Calculated properties

According to PBEsol, BaAl3GaO7 in P63 has a low-frequency dielectric constant of 10.
According to r2SCAN+rVV10, FrYS4 in P4/nbm has an in-plane (ab) electron effective mass of 0.44 mₑ and an effective mass of electrons along the crystallographic c axis of 2.3 mₑ.
According to r2SCAN shifted to the HSE06 gap, K3In3OsO8 in R-3m has a direct absorption coefficient at 589 nm of 0.11 per μm and a photovoltaic efficiency limit of a 0.5 μm film from direct optical transitions of 16.1 %.
According to r2SCAN, Ba13Mg2 in P-1 has an elastic constant C45 of -0.1 GPa, an elastic constant C46 of 1.1 GPa and an elastic constant C56 of 0.4 GPa.
At the HSE06 level, Na2PdSnF8 in P-1 shows a theoretical VBM–CBM gap of 3.6 eV.
According to r2SCAN, Ni2Si on top of Si(110), with La segregation has an interfacial energy of 0.813 J/m².
According to r2SCAN, W4Al in R-3m has a formation energy of 0.0 eV per atom.
According to r2SCAN, Sc3Ag2Sn4 in C2/m has an elastic constant C11 of 70.9 GPa, an elastic constant C12 of 39.1 GPa, an elastic constant C13 of 50.5 GPa, an elastic constant C22 of 115 GPa, an elastic constant C23 of 75.4 GPa and an elastic constant C33 of 101 GPa.
At the r2SCAN level, an interstitial oxygen atom complexed with phosphorus replacing carbon in 4H-silicon carbide shows a metastable (0/-) CTL above the VBM of 0.62 eV.
At the r2SCAN level, Mg6RuO8 in Fm-3m shows a mean Ru spin moment together with the spin it induces in its surroundings of 1.97 Bohr magnetons.
According to r2SCAN, V2GaC MAX phase has an optical dielectric constant (real part, 633 nm) of 11 and an ε″(633 nm) of 18.
According to r2SCAN+SOC, HgCdTe2 in Cm (remark: The undoped crystal's own electrons and holes change the coefficient by 10 μV/K or more up to 10¹⁸ per cm³ at 300 K, up to 10¹⁹ at 600 K and up to 10¹⁹ at 900 K, and the second set's often at heavier doping and lower temperature too. Those values, of which some even have their sign reversed, hang on the gap, and on giving electrons and holes the same relaxation time. r2SCAN usually makes a gap too narrow. HSE06 gives these bands a gap of 0.46 eV) has a thermopower of the undoped material at 300 K assuming DOS-proportional scattering of -118 μV/K, a thermopower of the undoped material at 600 K assuming DOS-proportional scattering of -58 μV/K and a thermopower of the undoped material at 900 K assuming DOS-proportional scattering of -45 μV/K.
According to a hydrogen-like model (on r2SCAN+rVV10's band mass), an interstitial fluorine atom in AgIn3Sb2Te2 in P-4m2 (remark: a hydrogen-like estimate) has an acceptor CTL w.r.t. VBM of 0.04 eV and an ionization energy of the deepest defect level, measured from the nearer band edge of 0.04 eV.
At the r2SCAN level, Ac2O2(SO4) in C2/c shows an Eg (r2SCAN, no SOC) of 5.32 eV.
According to r2SCAN, a self-trapped electron polaron in silver tetrafluoroaurate in I4/mcm has a polaron binding energy of 0.30 eV, a level depth from the CBM (E_CBM − E) of 0.76 eV, a strain energy of the distorted lattice of 0.46 eV and a hopping barrier of 0.18 eV.
At the r2SCAN level, W4Cr in I4/m shows a plasma frequency ωp of 6.31 eV, a root-mean-square Fermi velocity of 7.12 ×10⁵ m/s, a product of resistivity and mean free path of 9.34 ×10⁻¹⁶ Ω m², a smallest principal plasma frequency of 6.25 eV, a Drude plasma energy (maximum over directions) of 6.43 eV and a product of bulk resistivity and mean free path (ρ0λ) along the optimal axis of 9.04 ×10⁻¹⁶ Ω m².
According to HSE06, the XPS Zr 3d5/2 signal of Th3P4-type zirconium(IV) nitride has a binding energy with respect to the top of the valence band of 178.54 eV.
According to r2SCAN, RbPdRu2O8 in C2/m has an electron DOS effective mass of 3.4 mₑ, a Nc at 300 K of 1.6e+20 cm⁻³, an energy difference from the first conduction band to the next with the same spin of 0.22 eV, a hole eff. mass of 1.9 mₑ, a hole DOS mass mdh of 5.8 mₑ and an effective density of states in the valence band at 300 K of 3.5e+20 cm⁻³.
According to r2SCAN, LaNi2GeN in Cmcm has a number of electrons in occupied 5d states per La atom of 1.9, a La 5d-band center vs. EF (occupied states) of -2.85 eV, a number of electrons in occupied 4f states per La atom of 0.2, a La 4f-band center vs. EF (occupied states) of -1.91 eV, a number of electrons in occupied 3d states per Ni atom of 8.8 and a Ni 3d-band center vs. EF (occupied states) of -2.00 eV.
At the SevenNet-l3i5 (machine-learned potential) level, Pd5Pb7 in I4mm (remark: without LO-TO splitting) shows a highest Γ-point phonon frequency of 160 cm⁻¹.
At the r2SCAN level, Zn6P3N in P42/nmc shows a net magnetic moment μ of 0.0 μ_B/atom.
At the r2SCAN with HSE06 band edges level, Co3Ga on amorphous Al2O3 (remark: a learned potential made the glass; doubtful) shows a p-type barrier height of 4.089 eV.
According to a learned potential, harmonic, on a structure that the potential relaxed and DFT didn't, NbSbO4 in Cc has a frequency of the softest zone-centre optic mode with a machine-learning interatomic potential (negative when imaginary) of 83 cm⁻¹, a highest zone-centre mode wavenumber from an ML force field neglecting LO/TO splitting of 844 cm⁻¹, a lowest cell-doubling zone-boundary phonon frequency (MLIP, imaginary modes shown as negative) of 48 cm⁻¹, a most negative phonon frequency (MLIP, 0 if no imaginary modes) of 0 cm⁻¹, a phonon ω_max (MLIP) of 933 cm⁻¹ and a MLIP-predicted mean phonon wavenumber of 363 cm⁻¹.
According to PBEsol, MnGa4 in Im-3m has a cell volume per atom of 17 A^3/atom.